DFT results

crystal & space group & case & functional & remark & result \\
\hline
radium magnesium antimonide (RaMg₂Sb₂) & P3̄m1, no. 164 & - & r2SCAN+rVV10 & - & energy above the convex hull 0.0 meV atom⁻¹; cohesion energy 3.08 eV/atom; theoretical density 5.15 g cm⁻³; DFT+SOC formation energy -0.901 eV/atom \\
potassium yttrium sulfide (KYS₂) & R3̄m, no. 166 & +1% isotropic strain within the (112̄0) plane & r2SCAN+D3(BJ)-ATM & - & lowest optical phonon frequency at Γ (imaginary shown as negative) 104.8 cm⁻¹; mean electronic dielectric constant ε∞ 4.422; directionally averaged long-wavelength refractive index 2.103 \\
BaTiTeO₆ & P3̄1c, no. 163 & - & r2SCAN & - & K0 97 GPa \\
barium hafnium zirconium oxide (Ba₃HfZr₂O₉) & P3̄m1, no. 164 & T = 300 K & r2SCAN & - & median heat-carrier MFP 4.7 nm; median vg (heat carriers) 3.1 km/s; median τph (heat carriers) 2.2 ps \\
magnesium zinc selenide (MgZn₂Se₃) & Cc, no. 9 & - & r2SCAN & - & powder SHG coefficient 11.8 pm/V; maximum SHG coefficient d for parallel pump and harmonic polarizations 16.9 pm/V; nonlinear optical Miller delta δM 0.124 pm/V \\
La₁₄CSb₈O₇ & P4bm, no. 100 & - & r2SCAN+rVV10 & - & DOS at the Fermi level (SOC included) 0.12 per eV per atom \\
neodymium technetium oxide (Nd₂Tc₂O₇) & Fd3̄m, no. 227 & - & r2SCAN & - & pressure derivative of the highest mode frequency 4.9 cm-1/GPa; mode Grüneisen parameter γ(ω_max) 1.37; minimum Grüneisen coefficient of vibrational modes with wavenumbers of at least 50 cm-1 0.21; incompressibility 197 GPa \\
glassy Ge₃₃Sb₂₀Se₄₇ & - & - & r2SCAN+rVV10 & a learned potential made the glass & vibrational specific heat (harmonic, T = 500 K) 0.287 J/g·K; vibrational specific heat (harmonic, T = 600 K) 0.289 J/g·K \\
C8H26Al2N4 & P-1 & at 3 GPa & HSE06+D3 & - & computed Eg 5.1 eV \\
amorphous Ge35Se65 & - & - & r2SCAN+rVV10 & a learned potential made the glass & mass per unit volume 4.23 g cm⁻³ \\
Ga₃Al₂P₄Sb & Imm2, no. 44 & - & GFN1-xTB (tight binding) & - & average volume per atom 23 Å³ per atom \\
(VO)2P2O7 & Pbcn & - & r2SCAN+U & - & highest lattice vibrational frequency 1297 cm⁻¹; frequency of the highest longitudinal optical (LO) mode at the Γ point 1297 cm⁻¹; phonon band centre 508 cm⁻¹; Debye temperature θD from the average phonon frequency 975 K; maximum phonon gap 106 cm⁻¹; zero-point vibrational energy 94.5 meV atom⁻¹ \\
CuNi2Ti3(PO4)6 & P1 & - & r2SCAN+U & - & me* along [111̄] 19 m₀ \\
silver gold selenide (AgAuSe) & C2/m, no. 12 & - & r2SCAN & - & computed Eg 0.7 eV \\
ZrS2 & R-3m & - & LDA (VWN) & - & computed minimum vertical band gap 1.470 eV \\
KMgBr3 & R-3 & - & r2SCAN & - & theoretical density 3.16 g cm⁻³; energy relative to competing phases 38 meV atom⁻¹; cohesion energy 3.11 eV/atom \\
Ca₂NiPd₃Ga₄ intermetallic & P4̄m2, no. 115 & - & r2SCAN & - & average Ca Bader charge 1.44 e; average Ni Bader charge -0.37 e; average Pd Bader charge -1.03 e; average Ga Bader charge 0.15 e \\
ordered In₁.₅Al₀.₅Cl₃ & Cmc2₁, no. 36 & - & r2SCAN+rVV10 & - & minimum Al–Cl interatomic distance 2.12 angstrom; minimum In–Cl interatomic distance 2.82 angstrom \\
ZnIn2Se4 & I-4 & - & r2SCAN & - & refractive index for light polarized perpendicular to the c axis 2.624; index of refraction for c-polarized light 2.615 \\
MgGeSe₂ & P3̄m1, no. 164 & - & r2SCAN & - & EFG tensor eigenvalue Vzz for Mg 0.00 ×10²¹ V/m²; EFG tensor eigenvalue Vzz for Ge 0.044 ×10²¹ V/m²; η of the EFG at Ge 0.00; Ge NQCC (absolute value) 0.210 MHz; highest pure quadrupole resonance frequency of germanium 0.035 MHz; EFG tensor eigenvalue Vzz for Se 1.86 ×10²¹ V/m² \\
francium silver oxide (FrAg₃O₂) & P3̄m1, no. 164 & - & r2SCAN+rVV10 & - & energy separation between the two highest valence bands 0.00 eV \\
K₂SiAs₂ & Ibam, no. 72 & - & r2SCAN and r2SCAN+rVV10 & - & static k value 9 \\
orthorhombic Cu₈SiSe₆ & - & substitutional aluminum impurity at the silicon site, in the growth regime where the defect forms most readily & r2SCAN with HSE06 band edges & By its imaginary polar vibration the perfect crystal would distort at 0 K, and these numbers are for the undistorted form & defect formation energy at the valence band maximum (q = 0) 0.87 eV; defect formation energy at the valence band maximum (q = -1) 0.90 eV \\
TmCuSi & P63/mmc & - & r2SCAN & - & rms vibrational amplitude of thulium along a single axis at T = 0 K 0.034 angstrom; rms vibrational amplitude of copper along a single axis at T = 0 K 0.046 angstrom; rms vibrational amplitude of silicon along a single axis at T = 0 K 0.050 angstrom \\
Y6Ir2Sn & Immm & - & r2SCAN & - & interband ε2 at 3 eV 12; interband ε2 at 5 eV 7.2 \\
lanthanum hafnium cobalt boride (LaHfCo₆B₄) & Pmmm, no. 47 & - & r2SCAN & - & average volume per atom 11 Å³ per atom \\
CdGeN₂ & I4̄2d, no. 122 & T = 300 K & r2SCAN & - & a-axis lattice thermal conductivity 28 W m-1 K-1; LTC along the b-axis 28 W m-1 K-1; phonon thermal conductivity parallel to c 25 W m-1 K-1 \\
calcium scandium antimonide (CaSc₄Sb₅) & Immm, no. 71 & - & r2SCAN+rVV10 & metallic, and in good metals electrons carry most of the heat & bulk modulus divided by modulus of rigidity 2.02; longitudinal sound velocity 4.52 km/s; shear sound velocity 2.47 km/s; mean acoustic wave velocity 2.75 km/s; ΘD 276 K; minimum phonon thermal conductivity 0.59 W m-1 K-1 \\
Ba₂YMg₂Bi₄ intermetallic & C2/m, no. 12 & - & r2SCAN+rVV10 & - & number of 5p electrons per barium atom in filled states 6.0; barium 5p band centre (filled states only, Fermi level at zero) -13.93 eV; number of 4d electrons per yttrium atom in filled states 1.9; number of 6s electrons per bismuth atom in filled states 1.8; bismuth 6s band centre (filled states only, Fermi level at zero) -10.49 eV; number of 6p electrons per bismuth atom in filled states 4.5 \\
Cu₂CdGeTe₂Se₂ & C2, no. 5 & hole carriers & r2SCAN + SOC & The undoped crystal's own electrons and holes change the coefficient by 10 μV/K or more up to 10¹⁸ per cm³ at 300 K, up to 10¹⁹ at 600 K and up to 10²⁰ at 900 K, and the second set's often at heavier doping and lower temperature too. Those values, of which some even have their sign reversed, hang on the gap, and on giving electrons and holes the same relaxation time. r2SCAN usually makes a gap too narrow. HSE06 gives these bands a gap of 0.69 eV & (S²σ/τ)_max at T = 300 K 7.9 ×10¹⁰ W/(m K² s); (S²σ/τ)_max at T = 600 K 28 ×10¹⁰ W/(m K² s); (S²σ/τ)_max at T = 900 K 51 ×10¹⁰ W/(m K² s) \\
4H-SiC & P63mc & Li on Si's site, site 2a at 0 0 0, in the growth that favours it most & r2SCAN with HSE06 band edges & further charges may be stable & defect formation energy at the valence band maximum (q = 0) 5.05 eV; defect formation energy at the valence band maximum (q = -1) 6.35 eV; defect formation energy at the valence band maximum (q = -2) 8.11 eV; defect formation energy at the valence band maximum (q = -3) 10.32 eV \\
BaLiSn intermetallic & P6₃/mmc, no. 194 & - & PBEsol & - & heat of formation -0.5 eV/atom \\